Simulation summary

Formula & Space group & Case & Method & Remark & Result \\
\hline
In$_{3}$Ga$_{3}$Sb$_{2}$As$_{4}$ & Cm & - & HSE12 & - & volume 27.3 Å³ per atom \\
rubidium gold bromide (RbAuBr$_{4}$) & P2$_{1}$/c & Br$_{i}$ center & r²SCAN+rVV10 with HSE06 band edges & - & emission width at 300 K (hole capture at charge -1) 0.45 eV \\
Ge & - & Bi$_{Ge}$-N$_{Ge}$ complex & HSE06 & - & net spin moment (charge 0) 0 μB \\
C$_{6}$H$_{5}$O$_{3}$PSn & Cc & - & r²SCAN+rVV10 & - & exfoliation energy 11.2 meV/Å²; exfoliation energy 11 meV/atom; exfoliation energy without relaxing the layer 13.6 meV/Å² \\
rubidium yttrium oxide (RbYO$_{2}$) & R-3m & C$_{O}$ center & r²SCAN with HSE06 band edges & further charges may be stable & transition level above valence band (+4/0) 2.21 eV; transition level below conduction band (+4/0) 2.95 eV; transition level above valence band (0/-1) 3.47 eV; transition level below conduction band (0/-1) 1.69 eV; transition level above valence band (-1/-2) 4.21 eV; transition level below conduction band (-1/-2) 0.96 eV \\
La4Sb2N & I4/mmm & - & r²SCAN+rVV10 & - & wavelength (dip in reflectance) 700 nm; reflectance (dip in reflectance) 27 % \\
Pt-Cu-Ga compound PtCuGa & C2/m & - & r²SCAN & metallic, and in good metals electrons carry most of the heat & bulk over shear modulus 4.24; longitudinal sound speed 4.06 km/s; transverse sound speed 1.72 km/s; mean sound speed 1.94 km/s; Debye temperature 240 K; minimum lattice thermal conductivity 0.72 W/(m K) \\
niobium nickel sulfide (Nb$_{2}$NiS$_{4}$) & P-1 & - & GFN1-xTB (tight binding) & - & calculated band gap 0.00 eV \\